Computed values

We ran HSEsol on SnAg2SrSe4 (I222) and found that its theoretical band-gap energy is 0.56 eV.

When Ag3Rb3P2 (R-3m) is calculated with DFT-r2SCAN, the V/N is 28.7 Å³/atom.

We ran DFT-PBEsol on AlGa2YP4 (Pm) and found that its V/N is 22.6 Å³/atom.

We ran DFT-r2SCAN on Mn2CaN2 (P4_2/nmc) and found that its V/N is 13.9 Å³/atom.

When Fe2Co2Cs4O9 (P-3) is calculated with DFT-r2SCAN, the maximum on-site magnetic moment is 3.33 Bohr magnetons, the saturation magnetic polarisation Js is 0.00 T and the lowest energy among non-FM spin configurations, referenced to FM is -574 meV per magnetic atom.

When Au3CsTe2 (P-3m1) is calculated with SCAN, the theoretical band-gap energy is 2.22 eV.

When CrGe2O6 (P42/mnm) is calculated with DFT-PBE, the maximum on-site magnetic moment is 1.69 Bohr magnetons, the saturation magnetic polarisation Js is 0.27 T, the magnitude of the spin polarization at the Fermi level is 100 % and the lowest energy among non-FM spin configurations, referenced to FM is 11 meV per magnetic atom.

We ran r2SCAN on Ge in Si(001) under +2% strain exposed to Br at Δμ_Br = −0.31 eV and found that its γ_surf is 0.616 J m-2, its distance to the nearest phase boundary is 0.77 eV and its E_segr is -0.0454 eV.